{"formula": "LiPd2Ti", "sg": "No. 139", "xc": "r²SCAN", "formation energy [eV/atom]": -0.53}
{"formula": "CuAl5", "sg": "P2/m", "xc": "MACE-MPA-0 (machine-learned potential)", "formation energy [eV/atom]": -0.02}